Simulation summary

## SrCa2Pd3Pt6 (space group R-3m)
DFT-r2SCAN results
permittivity at 633 nm (ε1): -9.2
permittivity at 633 nm (ε2): 24